DFT results

Task: estimate the r2SCAN+rVV10 with HSE06 band edges result for PtSSe on MoS2.
Answer: conduction band offset of the top layer with respect to the bottom layer 0.247 eV

Task: estimate the r2SCAN+rVV10 with HSE06 band edges result for phosphorene on antimonene.
Answer: conduction band offset of the top layer with respect to the bottom layer -0.306 eV

Q: What does r2SCAN+rVV10 with HSE06 band edges give for a bilayer with LaOBr on top of MoO3?
A: The conduction band offset of the top layer with respect to the bottom layer is 4.21 eV.

Task: estimate the r2SCAN+rVV10 with HSE06 band edges result for a bilayer with WSeTe on top of MoTe2.
Answer: conduction band offset of the top layer with respect to the bottom layer 0.497 eV

Q: What does r2SCAN+rVV10 with HSE06 band edges give for a bilayer with BiOCl on top of PtSeS?
A: The conduction band offset of the top layer with respect to the bottom layer is -0.120 eV.

Q: What does r2SCAN+rVV10 with HSE06 band edges give for a bilayer with MgCl2 on top of CdPSe3?
A: The conduction band offset of the top layer with respect to the bottom layer is 2.07 eV.

Q: What does r2SCAN+rVV10 with HSE06 band edges give for a bilayer with CaI2 on top of SiH?
A: The conduction band offset of the top layer with respect to the bottom layer is 0.226 eV.